First-principles data

formula	space group	functional	result
CmZn3As3	R-3	r2SCAN meta-GGA	energy above hull 0.0 meV/atom; cohesive energy 3.04 eV/atom; density 7.30 g/cm³; net moment 0.00 μB per formula unit; formation energy with spin-orbit coupling -0.636 eV/atom
RbTlSiS3	C2/m	r2SCAN+rVV10	energy above hull 0.0 meV/atom; cohesive energy 3.89 eV/atom; density 4.14 g/cm³; formation energy with spin-orbit coupling -0.990 eV/atom
BaCeCuSeS2	Cmcm	r2SCAN+rVV10	energy above hull 16 meV/atom; cohesive energy 5.17 eV/atom; density 5.21 g/cm³
Tl2SeOF4	Cmcm	r2SCAN+rVV10	energy above hull 0.0 meV/atom; cohesive energy 3.44 eV/atom; density 6.89 g/cm³; formation energy with spin-orbit coupling -1.659 eV/atom
Ta2NbO7F	Cmmm	r2SCAN meta-GGA	energy above hull 11 meV/atom; cohesive energy 7.01 eV/atom; density 7.33 g/cm³; formation energy with spin-orbit coupling -3.082 eV/atom
Cs3Fe2Cl9 (cesium iron chloride)	P-3m1	r2SCAN+U+rVV10	energy above hull 29 meV/atom; density 3.58 g/cm³
LiIr(SO4)2	C2/m	r2SCAN meta-GGA	energy above hull 6 meV/atom; cohesive energy 4.49 eV/atom; density 4.86 g/cm³; formation energy with spin-orbit coupling -1.391 eV/atom
RbBa2Mn2F11 (rubidium barium manganese fluoride)	I4/mmm	r2SCAN+U	energy above hull 17 meV/atom; density 4.18 g/cm³